Computed values

Cs$_{2}$ZnS$_{2}$ (Ibam, orthorhombic)
functional: PET-OMAD-S (machine-learned potential)
cell volume V: 618.2 Å³
number of formula units Z: 4

Pt$_{2}$SeO (P4/mmm, tetragonal)
functional: MACE-MPA-0 (machine-learned potential)
unit-cell volume (Z = 1): 62.02 Å³

AlGeP (P3m1, trigonal)
functional: DFT (PBEsol)
unit cell volume: 128.5 Å³
number of formula units Z: 2

Cu$_{13}$Co$_{2}$ (C2/m, monoclinic)
functional: PET-OMat-S (machine-learned potential)
unit cell volume (Z = 2): 350.1 Å³
volume per atom: 11.67 Å³

Ta$_{2}$SiGe$_{3}$ (P3m1, trigonal)
functional: HSE06 hybrid DFT
conventional cell volume: 138.3 Å³
number of formula units Z: 1

Mg$_{2}$ZnCdSe$_{4}$ (I-4, tetragonal)
functional: r2SCAN meta-GGA
volume of the conventional unit cell: 415.4 Å³
number of formula units Z: 2
volume per atom: 25.96 Å³

BeAl$_{2}$SiAs$_{4}$ (I-42m, tetragonal)
functional: r2SCAN+rVV10
volume of the unit cell: 332.5 Å³
number of formula units Z: 2
volume per atom: 20.78 Å³

rock-salt CaO (Fm-3m)
functional: PBE+D3
remark: doubtful
unit-cell volume: 111.0 Å³
number of atoms in the cell: 8
volume per atom: 13.88 Å³

beta-Ge$_{3}$N$_{4}$
functional: PET-MAD-S 1.6 (machine-learned potential)
conventional cell volume: 172.3 Å³
number of formula units Z: 2
volume per atom: 12.31 Å³

SrSnO$_{3}$ (R-3, rhombohedral)
functional: PBE+D3
cell volume (hexagonal axes): 459.0 Å³
number of formula units Z: 6

MnAu (Pmn2$_{1}$, orthorhombic)
functional: r2SCAN meta-GGA
unit cell volume (20 atoms): 326.2 Å³

Sr$_{23}$BeHf$_{4}$O$_{32}$ (Cm, monoclinic)
functional: r2SCAN0
cell volume (Z = 2): 2047 Å³

β-Ag2Te (P21/c)
functional: r2SCAN meta-GGA
unit cell volume (Z = 4): 276.6 Å³

Sr$_{4}$Sc$_{13}$Hf$_{6}$In$_{5}$C$_{8}$O$_{4}$ (I4/mmm, tetragonal)
functional: r2SCAN meta-GGA
cell volume V: 1483 Å³
number of atoms in the cell: 80

Mo$_{3}$S$_{5}$Se (Cm, monoclinic)
functional: PET-OMAD-S+D3(BJ) (machine-learned potential)
volume of the conventional unit cell (Z = 2): 298.3 Å³
volume per atom: 16.57 Å³

Sc$_{6}$RhAg (I4/mmm, tetragonal)
functional: r2SCAN meta-GGA
conventional cell volume (16 atoms): 347.2 Å³
volume per atom: 21.70 Å³

KScIn$_{2}$Br$_{6}$ (R3, rhombohedral)
functional: PET-OMat-S (machine-learned potential)
unit cell volume (hexagonal axes): 1135 Å³
number of formula units Z: 3

Fe$_{3}$CoNi$_{2}$ (Pmmm, orthorhombic)
functional: PET-OMat-S (machine-learned potential)
volume of the conventional unit cell: 67.32 Å³
number of atoms in the cell: 6

Y3AuAl3Si2 (P-62m)
functional: optB88-vdW
volume of the conventional unit cell: 179.4 Å³
number of formula units Z: 1

MgTiPt2 (Pmmn)
functional: r2SCAN meta-GGA
unit cell volume (8 atoms): 123.8 Å³

La$_{3}$CdAlS$_{7}$ (P6$_{3}$, hexagonal)
functional: r2SCANh
cell volume: 564.0 Å³
number of atoms in the cell: 24

Ta$_{3}$Ni (Pm-3n, cubic)
functional: AM05
cell volume (Z = 2): 127.3 Å³

Pb2GeO6 (P321)
functional: r2SCAN meta-GGA
unit cell volume (27 atoms): 329.7 Å³

CaZnNI (R3m)
functional: PW91+U
unit cell volume (hexagonal axes, Z = 3): 234.6 Å³
volume per atom: 19.55 Å³

HfTiO (P3m1, trigonal)
functional: r2SCAN meta-GGA
unit cell volume (Z = 1): 41.29 Å³

IrCo2Ag (P4/mmm)
functional: DFT (PBE)
unit cell volume (Z = 1): 54.55 Å³

rock-salt HfN (Fm-3m, cubic)
functional: BLYP
unit cell volume: 97.12 Å³
number of atoms in the cell: 8

C$_{10}$H$_{6}$Se$_{2}$ (P-1, triclinic)
functional: rVV10
remark: doubtful: the cell isn't fully relaxed
cell volume (Z = 2): 418.8 Å³
volume per atom: 11.63 Å³

SnP2O6 (C2)
functional: r2SCAN+rVV10
unit cell volume: 245.7 Å³
number of formula units Z: 2

K$_{2}$SbNbO$_{6}$ (P4/mmm, tetragonal)
functional: SevenNet-0 (machine-learned potential)
volume of the unit cell: 132.7 Å³
number of formula units Z: 1

SnTe$_{3}$ (P4/nmm, tetragonal)
functional: MACE-MPA-0 (machine-learned potential)
unit-cell volume (8 atoms): 260.9 Å³
volume per atom: 32.61 Å³

alpha-BaZn$_{2}$As$_{2}$ (Pnma, orthorhombic)
functional: revPBE+D3
volume of the conventional unit cell (Z = 4): 445.8 Å³